Computed values

| formula | space group | method | result |
|---|---|---|---|
| Zr₄InC₂Se | P6̄m2 | r²SCAN | field gradient Vzz (Se) 8.27 ×10²¹ V/m²; field gradient's asymmetry (Se) 0.00 |
| NiPt3 | Pmm2 | r2SCAN + spin-orbit coupling | orbital moments (spins along c, Ni) 0.023 μB; orbital moments (spins along b, Ni) 0.007 μB |